Computed values

Crystal & Space group & Theory & Remark & Unit cell volume (Z = 2) [Å³] & Volume per atom [Å³] \\
\hline
U2Pt2In & P4/mbm & GGA-PBEsol & not the ground state & 211.4 & 21.14 \\